{"compound": "monoclinic Cu1 Pd3 Pt4", "space_group": "C2/m", "method": "r2SCAN meta-GGA", "hull distance [meV/atom]": 15, "cohesive energy Ec [eV atom⁻¹]": 4.94, "density of states at the Fermi level [per eV per atom]": 1.33, "unrenormalized Sommerfeld coefficient γ0 [mJ/(mol K²)]": 25.04, "mass density [g/cm³]": 16.42, "formation energy per atom including spin-orbit coupling [eV atom⁻¹]": -0.072}